| Formula | Symmetry | Functional | Result |
|---|---|---|---|
| Y4MnGa12 | Im-3m | r2SCAN meta-GGA | net magnetic moment 0.14 μB per atom |
| glaserite-type Rb3NaRu2O8 | - | r2SCAN meta-GGA | largest atomic moment 0.78 μB; magnetisation 0.00 T; lead of parallel spins over the best other order -5 meV per magnetic atom |